First-principles data

## AlMoGe (space group P3<sub>2</sub>12, no. 153)
PBEsol+DMFT results
γ: 5.607 mJ/(mol K²)

## β-AuTi<sub>3</sub>
r²SCAN results
C<sub>p</sub>(300 K): 97.2 J/(mol K)
specific heat (300 K): 0.285 J g⁻¹ K⁻¹
C<sub>el</sub>: 2.4 J/(mol K)

## Rh<sub>2</sub>BaB<sub>2</sub> (space group I4/mmm, no. 139)
r²SCAN results
heat capacity at 50 K and constant volume: 28.0 J/(mol K)
heat capacity at 100 K and constant volume: 55.5 J/(mol K)
heat capacity at 200 K and constant volume: 86.5 J/(mol K)
heat capacity at 298 K and constant volume: 102.5 J/(mol K)
heat capacity at 600 K and constant volume: 118.0 J/(mol K)
heat capacity at 1000 K and constant volume: 122.0 J/(mol K)

## PuCsTeO<sub>6</sub> (space group Imma, no. 74)
r²SCAN results
heat capacity at 50 K and constant volume: 47.7 J/(mol K)
heat capacity at 100 K and constant volume: 90.0 J/(mol K)
heat capacity at 200 K and constant volume: 148.5 J/(mol K)
heat capacity at 298 K and constant volume: 179.1 J/(mol K)
heat capacity at 600 K and constant volume: 210.6 J/(mol K)
heat capacity at 1000 K and constant volume: 218.7 J/(mol K)